First-principles data

Task: estimate the PET-MAD-S 1.6+D3(BJ) (machine-learned potential) result for Al₂Se₅ [Cc].
Answer: unit cell volume 704.1 Å³ and number of atoms in the cell 28

Task: estimate the r2SCAN result for B2 MgHg.
Answer: unit-cell volume 41.08 Å³ and number of formula units Z 1

Q: What does r2SCAN give for KRaBiTeO₆ [P4/nmm]?
A: The volume of the unit cell is 310.6 Å³ and the number of atoms in the cell is 20.

Q: What does MACE-MPA-0 (machine-learned potential) give for Zr2GeO6 [P-3m1]?
A: The cell volume V (9 atoms) is 96.62 Å³ and the volume per atom is 10.74 Å³.

Task: estimate the r2SCAN result for Zr₃N [Cmcm].
Answer: volume of the conventional unit cell 300.6 Å³ and number of formula units Z 4

Q: What does r2SCAN give for GdPt2Cd5 [Pmmn]?
A: The unit cell volume (Z = 2) is 342.4 Å³ and the volume per atom is 21.40 Å³.

Task: estimate the PET-OMat-S (machine-learned potential) result for V₂MoGe₂ [P4/mbm].
Answer: unit cell volume (Z = 2) 146.3 Å³

Task: estimate the r2SCAN result for CaHf₃N₄ [R3̄m].
Answer: conventional cell volume (hexagonal axes, Z = 3) 293.5 Å³

Q: What does SevenNet-l3i5 (machine-learned potential) give for Hf₃GeO₈ [Pmm2]?
A: The unit cell volume (Z = 1) is 134.2 Å³ and the volume per atom is 11.18 Å³.

Task: estimate the r2SCAN result for Ni₇Ge₄ [Imm2].
Answer: unit cell volume 264.9 Å³, number of atoms in the cell 22 and volume per atom 12.04 Å³

Q: What does r2SCAN give for U₄CoGa₁₂ [Im3̄m]?
A: The conventional cell volume (34 atoms) is 625.3 Å³.

Q: What does PET-OMat-S (machine-learned potential) give for MgAuZn₂ [Fm3̄m]?
A: The conventional cell volume (Z = 4) is 260.1 Å³ and the volume per atom is 16.26 Å³.

Task: estimate the PET-OMat-S (machine-learned potential) result for Ba₂LaAg₃O₇ [Pmmm].
Answer: cell volume V (13 atoms) 213.8 Å³

Q: What does r2SCAN give for MgAlF₅ [P2₁2₁2₁]?
A: The conventional cell volume is 295.7 Å³ and the number of formula units Z is 4.

Q: What does r2SCAN give for orthorhombic CsO₄I [Pnma]?
A: The unit cell volume (Z = 4) is 509.4 Å³.

Q: What does r²SCAN+rVV10 give for MoTeO5 [Ima2]?
A: The cell volume V (Z = 4) is 432.0 Å³.

Task: estimate the r2SCAN result for TiGeSe [P4/nmm].
Answer: conventional cell volume 102.5 Å³, number of formula units Z 2 and volume per atom 17.09 Å³

Task: estimate the LDA result for hexagonal Na₃Sb.
Answer: volume of the conventional unit cell 217.6 Å³, number of atoms in the cell 8 and volume per atom 27.21 Å³

Task: estimate the rev-vdW-DF2 result for Hf₃SnS₅Se₃ [P3m1].
Answer: conventional cell volume (Z = 1) 281.5 Å³

Task: estimate the r²SCAN+SOC result for CuAu₃Li₁₆ [I4/m].
Answer: conventional cell volume (Z = 2) 633.2 Å³

Q: What does PET-OMat-S (machine-learned potential) give for L12 Ni₃Ge [Pm3̄m]?
A: The unit cell volume (4 atoms) is 45.44 Å³.

Q: What does AM05 give for Ag?
A: The unit cell volume (4 atoms) is 66.57 Å³.

Q: What does RPBE give for CuAl₃ [C2/m]?
A: The cell volume (Z = 2) is 122.5 Å³ and the volume per atom is 15.32 Å³.

Task: estimate the r2SCAN result for BaFe₃Ge₅ [P6/mmm].
Answer: unit-cell volume (9 atoms) 179.8 Å³ and volume per atom 19.98 Å³